Computed values

Y8AsP3S4 (R-3m) by r²SCAN => centre of gravity of the occupied P 3p states with respect to the Fermi energy -3.39 eV, per-atom electron population of the occupied S(3p) states 4.7, centre of gravity of the occupied S 3p states with respect to the Fermi energy -5.19 eV
rhombohedral MnZr2TiS6 (R3) by r²SCAN => centre of gravity of the occupied S 3p states with respect to the Fermi energy -4.02 eV
monoclinic La3AuC (P2_1/m) by r²SCAN => centre of gravity of the occupied C 2p states with respect to the Fermi energy -1.77 eV
monoclinic La6CP2Se3 (C2/m) by r2SCAN+rVV10 => centre of gravity of the occupied P 3p states with respect to the Fermi energy -2.49 eV, per-atom electron population of the occupied Se(4p) states 4.5, centre of gravity of the occupied Se 4p states with respect to the Fermi energy -3.87 eV